DFT results

[r2SCAN meta-GGA] Mn2RuRh (space group P4/mmm): avg. Bader charge (Mn) = 0.76 e, avg. Bader charge (Ru) = -0.68 e, avg. Bader charge (Rh) = -0.83 e